DFT results

compound, symmetry, method, remark, result
CsAgF3 perovskite, -, PBE, -, cell volume V (Z = 4) 379.8 Å³; volume per atom 18.99 Å³
orthorhombic NaCuH2O2, "Pccm, no. 49", r2SCAN, doubtful: it relaxed to a cell whose proportions differ from the given one's by over 8%, unit cell volume (12 atoms) 107.5 Å³
tetragonal Pd5Au, "P4/mmm, no. 123", vdW-DF-cx, -, cell volume (6 atoms) 90.48 Å³
CaTiO3, R-3, r²SCAN+rVV10, -, volume of the conventional unit cell (hexagonal axes) 359.9 Å³; number of atoms in the cell 30
monoclinic NiCu9, "Cm, no. 8", MEAM (force field), -, unit-cell volume 234.3 Å³; number of formula units Z 2
Fe2PdAl3, P-3m1, r²SCAN+rVV10, -, volume of the unit cell (Z = 1) 73.23 Å³
monoclinic ordered Sn0.5Si0.5O2, "C2, no. 5", PBE+D3, -, unit cell volume (24 atoms) 420.3 Å³
hexagonal Ce2Ni12As7, "P-6, no. 174", r2SCAN, -, volume of the unit cell 291.9 Å³; number of formula units Z 1; volume per atom 13.90 Å³
tetragonal Rb5NaO2Te, "P4/mmm, no. 123", PBEsol, -, unit cell volume (9 atoms) 312.2 Å³
cubic MgPtCuGa, "F-43m, no. 216", rVV10+SOC, -, cell volume (Z = 4) 243.4 Å³; volume per atom 15.21 Å³
Cd2AsBr, R3m, PBE+D3(BJ), -, "cell volume (hexagonal axes, 12 atoms) 370.1 Å³"
gamma-CuI, F-43m, r²SCAN0, -, unit cell volume 222.6 Å³; number of atoms in the cell 8
rhombohedral Y4PdCu2Zn, "R-3m, no. 166", BEEF-vdW, -, "unit cell volume (hexagonal axes, 24 atoms) 527.0 Å³"
monoclinic MgYRh2SnSi, "C2/m, no. 12", r2SCAN, -, volume of the conventional unit cell (Z = 4) 440.4 Å³; volume per atom 18.35 Å³
Sb2Se2Te, R3m, rVV10, -, volume of the conventional unit cell (hexagonal axes) 451.0 Å³; number of atoms in the cell 15
rhombohedral AgSn2TeS3, "R-3m, no. 166", r²SCAN+rVV10, -, "volume of the unit cell (hexagonal axes, 42 atoms) 1079 Å³; volume per atom 25.69 Å³"
trigonal titanium dioxide, "P3_221, no. 154", MACE-MPA-0 (machine-learned potential), -, unit-cell volume 177.5 Å³; number of formula units Z 3
orthorhombic Ca3SnS4, "Pmn2_1, no. 31", r2SCAN, -, volume of the conventional unit cell (Z = 2) 377.6 Å³
Hg4S3Te, Cm, PET-OMat-S (machine-learned potential), -, conventional cell volume 469.2 Å³; number of atoms in the cell 16
tetragonal Li2CdSnSe4, "I-42m, no. 121", HISS, -, cell volume (16 atoms) 412.9 Å³
SrSnTi2O6, Amm2, MACE-MPA-0 (machine-learned potential), -, conventional cell volume 255.7 Å³; number of formula units Z 2
Hf5CoIn2, I4/mcm, r2SCAN, -, volume of the conventional unit cell (Z = 4) 660.2 Å³
triclinic CuNb8Mo3O30(O2), "P1, no. 1", r2SCAN, -, unit cell volume (44 atoms) 613.4 Å³
triclinic Cu2GaAlSeS3, "P1, no. 1", r2SCAN, -, volume of the conventional unit cell 153.8 Å³; number of formula units Z 1; volume per atom 19.23 Å³
In8Bi4Se3S, C222, r2SCAN, -, cell volume 882.8 Å³; number of atoms in the cell 32
rhombohedral boron carbide, "R-3m, no. 166", SCAN, -, "volume of the unit cell (hexagonal axes, Z = 9) 735.3 Å³"
monoclinic ordered GaSe0.75S0.25, "Cm, no. 8", r²SCAN+D3(BJ)-ATM, -, unit cell volume 383.7 Å³; number of atoms in the cell 16
RbKTlFeO4, I-4, r2SCAN, not the ground state, conventional cell volume 289.1 Å³; number of formula units Z 2
Ta2O5, P42/mmc, r2SCAN, -, unit cell volume (Z = 4) 386.1 Å³
triclinic AsSe2S3F, "P1, no. 1", LDA, -, conventional cell volume (7 atoms) 145.7 Å³
TaNb2Ge2C2, P63/mmc, r2SCAN, -, cell volume 198.9 Å³; number of formula units Z 2
tetragonal sodium iron arsenide, "P4/nmm, no. 129", MACE-MPA-0 (machine-learned potential), -, cell volume V 100.4 Å³; number of atoms in the cell 6